{"compound": "luzonite AlAs4Ga3", "space_group": "P-43m", "method": "HSE06 with spin–orbit coupling", "undoped Seebeck coefficient with scattering by density of states (900 K) [μV/K]": -814}
{"compound": "Cd2GeP4", "space_group": "Pnma", "method": "r²SCAN with spin–orbit coupling", "remark": "The undoped crystal's own electrons and holes change the coefficient by 10 μV/K or more up to 10¹⁸ per cm³ at 900 K, and the second set's often at heavier doping and lower temperature too. Those values hang on the gap, and on giving electrons and holes the same relaxation time. r2SCAN usually makes a gap too narrow. HSE06 gives these bands a gap of 1.26 eV", "undoped Seebeck coefficient with scattering by density of states (600 K) [μV/K]": -105, "undoped Seebeck coefficient with scattering by density of states (900 K) [μV/K]": -42}